Calculated properties

- Cd1 Li2 S1 Se2 Si1 Te1 (Cm): DFT-PBEsol computed smallest direct gap 1.806 eV
- Ag1 Cl3 Mg1 (R-3), (0001) biaxial strain, ε = +1.5%: DFT-HSE06 computed smallest direct gap 4.664 eV
- N8 Si5 Zr1 (R-3m): DFT-PBEsol computed smallest direct gap 1.494 eV